## Ba3InSe4Cl (#140)
r²SCAN+rVV10 results
pressure derivative of the band gap: -18.8 meV/GPa
computed change in band gap per unit volumetric strain: 0.72 eV
computed direct-gap volume deformation potential aV: -0.70 eV
inverse volume compressibility: 38.3 GPa

## Co5RhIr4 (#2)
DFT-r2SCAN results
mean atoms-in-molecules (AIM) basin volume for Co: 9.6 Å³
mean atoms-in-molecules (AIM) basin volume for Rh: 14.3 Å³
mean atoms-in-molecules (AIM) basin volume for Ir: 16.0 Å³

## Sc2OsPb (P4/mmm)
DFT-r2SCAN results
theoretical density: 9.75 g/cc
ΔE vs. competing phases: 5 meV atom⁻¹
cohesive energy Ec: 5.27 eV atom⁻¹
Fermi-level density of states: 0.25 per eV per atom

## ScAl2CON (R-3m), at 300 K
DFT-r2SCAN results
cubic-to-harmonic force ratio in percent at classical thermal displacements: 13
percent of heat-carrying phonon scattering due to four-phonon processes: 4
percentage contribution of tunneling to thermal conductivity: 1

## Li4SeO5 (C2/c), interstitial O
DFT-HSE06 results
E(2+/+) - E_VBM: 0.45 eV
E_CBM - E(2+/+): 4.36 eV
E(+/0) - E_VBM: 1.43 eV
E_CBM - E(+/0): 3.37 eV
E(0/2−) - E_VBM: 3.04 eV
E_CBM - E(0/2−): 1.77 eV

## olivine-type Mg2SnS4, Sn_S, 8d: 0.17, 0.5, 0.24
r²SCAN with HSE06 band edges results
E(3+/2+) - E_VBM: 0.76 eV
E_CBM - E(3+/2+): 2.48 eV

## C8H12N12 (P21/c)
r²SCAN+rVV10 results
m* of holes at 8° from the c-axis: 46 m_0

## GdScO3 (Pnma)
optB88-vdW results
computed direct gap Eg^dir: 3.21 eV

## AlRhF6 (#148)
r²SCAN + spin-orbit coupling results
valence-band spin splitting: 0.00 meV
spin-splitting parameter α of the valence band: 0.00 eV Å
conduction-band spin splitting: 0.00 meV
spin-splitting parameter α of the conduction band: 0.00 eV Å

## CaLa4Si3O13 (#173)
DFT-r2SCAN results
maximum polar LO phonon wavenumber: 1002 1/cm

## SrCaBiCmO6 (#2)
DFT-r2SCAN results
computed direct gap Eg^dir: 1.48 eV

## Ce2US3 (#164)
DFT-r2SCAN results
E_hull: 14 meV atom⁻¹
cohesive energy Ec: 5.85 eV atom⁻¹
theoretical density: 7.22 g/cc
ΔEf with SOC: -2.135 eV atom⁻¹

## La2Sn (#139)
DFT-r2SCAN results
DOS(EF): 0.45 per eV per atom

## Cs4PbSn3Cl12 (#229)
r²SCAN+rVV10 results
enthalpy of formation: -1.72 eV atom⁻¹

## CsLiZnF6 (#163)
PET-MAD-S 1.6 (machine-learned potential) results
C44: 12.82 GPa
Poisson's ratio from the Hill-averaged bulk and shear moduli: 0.295
polycrystalline P-wave velocity: 3.228 km/s
polycrystalline shear wave velocity: 1.739 km/s
ΘD (elastic): 226.8 K

## Sb(SeO3)F (P21/m)
r²SCAN+rVV10 results
me*: 0.91 m_0

## eta-Ta2N3, holes
r²SCAN + spin-orbit coupling results
remark: The undoped crystal's own electrons and holes change the coefficient by 10 μV/K or more up to 10²¹ per cm³ at 300 K, up to 10²¹ at 600 K and up to 10²¹ at 900 K, and the second set's often at heavier doping and lower temperature too. Those values hang on the overlap, and on giving electrons and holes the same relaxation time. r2SCAN can close a real gap. HSE06 gives these bands no gap
thermopower at 900 K for a doping level of 1e+18 cm⁻³: 17 uV/K
thermopower at 900 K for a doping level of 1e+19 cm⁻³: 17 uV/K
thermopower at 900 K for a doping level of 1e+20 cm⁻³: 17 uV/K
thermopower at 900 K for a doping level of 1e+21 cm⁻³: 15 uV/K

## BaGa2SiO6 (#15)
DFT-HSE06 results
computed band gap Eg: 4.78 eV

## Ba4Zr3TiO12 (#107), vacancy-mediated O self-diffusion, ion charge: -2, path: the easiest that leads in all three directions
r²SCAN on a learned potential's paths results
migration energy for three-dimensional diffusion: 1.33 eV

## BiScIrO6 (P-31c)
DFT-r2SCAN results
avg. on-site spring constant k of Bi: 114 N/m
avg. on-site spring constant k of Sc: 216 N/m
avg. on-site spring constant k of Ir: 689 N/m
avg. on-site spring constant k of O: 183 N/m

## PbTcCl6 (#12)
r²SCAN+rVV10 results
computed band gap Eg: 1.83 eV

## BaRu4Ge4 (#87)
DFT-r2SCAN results
second-order elastic constant C16: -22.4 GPa

## LaAuGe (#186)
DFT-r2SCAN results
real dielectric function ε1(633 nm): -0.60
imaginary part of the relative permittivity at 633 nm: 16

## ScRu2Ge (#123)
DFT-r2SCAN results
CIELAB lightness L*: 72
redness (a*): -3
CIE b*: 0.00
chroma C*: 3